First-principles data

| compound | theory | C66 [GPa] |
|---|---|---|
| B2 caesium bromide | r2SCAN | 8.2 |